Simulation summary

Crystal; Space group; Case; Method; Remark; Surface energy [J/m²]
As2BaCaCd(100) surface; #36; 8.8 Å film; r2SCAN+rVV10; -; 0.99
CaIn6La(100) surface; #225; -; DFT (r2SCAN); -; 0.70
Au3CaGa4(101) surface; #123; -; r2SCAN+rVV10; -; 1.09
BeCdTe2(102) surface; #122; -; r2SCAN+rVV10; -; 0.45
Pb4S2SeTe; R-3m; (10-10) surface, 5.0 Å film; hybrid DFT (HSE06); -; 0.24
CS6Si4(331) surface; #216; -; r2SCAN+rVV10; may be polar; 0.73
monoclinic double perovskite MnO6Sr2Te(11-3) surface; -; -; DFT (r2SCAN); -; 0.85
CdInPS(01-18) surface; #160; -; r2SCAN+rVV10; -; 0.72
C6H12PN3; R3m; (11-20) surface; DFT (r2SCAN); -; 0.05
InNiO3; R3c; (11-20) surface, 5.2 Å film; hybrid DFT (HSE06); doubtful: it includes the strain energy of another functional's geometry; 0.86
F6K2Ti(10-11) surface; #164; -; r2SCAN+U+rVV10; -; 0.32
Al2Ir3Mn2(001) surface; #139; -; DFT (r2SCAN); -; 1.40
Al4CdSSb4(11-20) surface; #160; 8.7 Å film; DFT (PBEsol); -; 0.55
Magnéli phase O11Ti6(010) surface; #2; O-terminated, with TiO beneath; r2SCAN+U; -; 1.10
AlCHfTa(20-21) surface; #187; -; DFT-LDA; -; 2.47
AlBaLaO6Ti(211) surface; #216; -; DFT (r2SCAN); may be polar; 2.54